DFT results

| Crystal | Space group | Method | Distance between the Fermi level and the nearest Weyl or Dirac point by HSE06 [eV] | Separation of the Weyl points nearest the Fermi level by HSE06 [Å⁻¹] | Least gap on a sphere around the nearest Weyl or Dirac point by HSE06 [eV] | Log10 of the conduction electrons per cm³ at 300 K by HSE06 |
|---|---|---|---|---|---|---|
| cadmium monoantimonide | R-3m | HSE06 with spin-orbit coupling | 0.11 | 0.00 | 0.124 | 19.9 |